With r²SCAN+rVV10, we obtain for Ta3SCl7 (space group Cm) a mean Bader charge on tantalum atoms of 1.74 e, a mean Bader charge on sulfur atoms of -0.88 e and a mean Bader charge on chlorine atoms of -0.62 e.
With r²SCAN+U, we obtain for Sr3NiScO6 (space group C2/c) a mean Bader charge on strontium atoms of 1.58 e, a mean Bader charge on nickel atoms of 1.34 e, a mean Bader charge on scandium atoms of 2.01 e and a mean Bader charge on oxygen atoms of -1.35 e.
Calculations on BiAlSe3 (space group Ama2) with r²SCAN+rVV10 yield a mean Bader charge on bismuth atoms of 1.18 e, a mean Bader charge on aluminum atoms of 2.20 e and a mean Bader charge on selenium atoms of -1.13 e.
Calculations on Na3LiTi2O6 (space group C2/m) with r2SCAN yield a mean Bader charge on sodium atoms of 0.86 e, a mean Bader charge on lithium atoms of 0.90 e, a mean Bader charge on titanium atoms of 2.31 e and a mean Bader charge on oxygen atoms of -1.35 e.
Calculations on Rb3Ru2O6 (space group R3) with r2SCAN yield a mean Bader charge on rubidium atoms of 0.87 e, a mean Bader charge on ruthenium atoms of 1.83 e and a mean Bader charge on oxygen atoms of -1.04 e.
With r2SCAN, we obtain for YScCu2 (space group P4/mmm) a mean Bader charge on yttrium atoms of 1.48 e, a mean Bader charge on scandium atoms of 1.49 e and a mean Bader charge on copper atoms of -1.49 e.
Calculations on Ta2TeSe2 (space group C2/m) with r²SCAN+rVV10 yield a mean Bader charge on tantalum atoms of 1.12 e, a mean Bader charge on tellurium atoms of -0.58 e and a mean Bader charge on selenium atoms of -0.83 e.
Calculations on Sc2Ag12Al7 (space group P-3) with r2SCAN yield a mean Bader charge on scandium atoms of 1.44 e, a mean Bader charge on silver atoms of -0.68 e and a mean Bader charge on aluminum atoms of 0.75 e.
Calculations on Co3NiSi4 (space group R3) with r2SCAN yield a mean Bader charge on cobalt atoms of -0.48 e, a mean Bader charge on nickel atoms of -0.43 e and a mean Bader charge on silicon atoms of 0.47 e.
Calculations on BaMn8O16 (space group P2/c) with r²SCAN+U yield a mean Bader charge on barium atoms of 1.72 e, a mean Bader charge on manganese atoms of 1.98 e and a mean Bader charge on oxygen atoms of -1.10 e.
With r2SCAN, we obtain for Ti2Pd3Au4 (space group C2/m) a mean Bader charge on titanium atoms of 1.61 e, a mean Bader charge on palladium atoms of -0.35 e and a mean Bader charge on gold atoms of -0.54 e.
Calculations on La2Ta3Ge4 (space group P2_1/c) with r2SCAN yield a mean Bader charge on lanthanum atoms of 1.30 e, a mean Bader charge on tantalum atoms of 0.78 e and a mean Bader charge on germanium atoms of -1.23 e.
Calculations on Rh7Ga (space group Fm-3m) with r2SCAN yield a mean Bader charge on rhodium atoms of -0.11 e and a mean Bader charge on gallium atoms of 0.74 e.
With r²SCAN+rVV10, we obtain for Rb2SnTeSe2 (space group P-1) a mean Bader charge on rubidium atoms of 0.81 e, a mean Bader charge on tin atoms of 1.12 e, a mean Bader charge on tellurium atoms of -0.83 e and a mean Bader charge on selenium atoms of -0.96 e.
With r2SCAN, we obtain for TaMoC (space group P3m1) a mean Bader charge on tantalum atoms of 1.22 e, a mean Bader charge on molybdenum atoms of 0.53 e and a mean Bader charge on carbon atoms of -1.75 e.
With r2SCAN, we obtain for Y2NiRhAl4 (space group Amm2) a mean Bader charge on yttrium atoms of 1.62 e, a mean Bader charge on nickel atoms of -3.07 e, a mean Bader charge on rhodium atoms of -3.71 e and a mean Bader charge on aluminum atoms of 0.89 e.
With r2SCAN, we obtain for BaPd2Ge2 (space group P4/nmm) a mean Bader charge on barium atoms of 1.28 e, a mean Bader charge on palladium atoms of -0.62 e and a mean Bader charge on germanium atoms of -0.02 e.
Calculations on CrFe2AlB4 (space group Pmmm) with r2SCAN yield a mean Bader charge on chromium atoms of 1.10 e, a mean Bader charge on iron atoms of -0.10 e, a mean Bader charge on aluminum atoms of 1.87 e and a mean Bader charge on boron atoms of -0.69 e.
With r2SCAN, we obtain for LaAuIn (space group Pnma) a mean Bader charge on lanthanum atoms of 1.53 e, a mean Bader charge on gold atoms of -1.44 e and a mean Bader charge on indium atoms of -0.09 e.
With r2SCAN, we obtain for Ca3RhAu2 (space group Pnma) a mean Bader charge on calcium atoms of 1.37 e, a mean Bader charge on rhodium atoms of -1.15 e and a mean Bader charge on gold atoms of -1.48 e.
Calculations on MoPt6Cu (space group P4/mmm) with r2SCAN yield a mean Bader charge on molybdenum atoms of 1.31 e, a mean Bader charge on platinum atoms of -0.29 e and a mean Bader charge on copper atoms of 0.43 e.
With r2SCAN, we obtain for W3MoB4 (space group Imm2) a mean Bader charge on tungsten atoms of 0.82 e, a mean Bader charge on molybdenum atoms of 0.76 e and a mean Bader charge on boron atoms of -0.80 e.
Calculations on C6H2N3Cl3 (space group P2_1) with r²SCAN+rVV10 yield a mean Bader charge on carbon atoms of 0.15 e, a mean Bader charge on hydrogen atoms of 0.12 e, a mean Bader charge on nitrogen atoms of -0.17 e and a mean Bader charge on chlorine atoms of -0.21 e.
With r²SCAN+rVV10, we obtain for CsRbRu2S4 (space group Cm) a mean Bader charge on cesium atoms of 0.80 e, a mean Bader charge on rubidium atoms of 0.83 e, a mean Bader charge on ruthenium atoms of 0.56 e and a mean Bader charge on sulfur atoms of -0.68 e.